Computed values

InPd4RhSe in P4/mmm, No. 123 by r²SCAN → E_form -0.35 eV per atom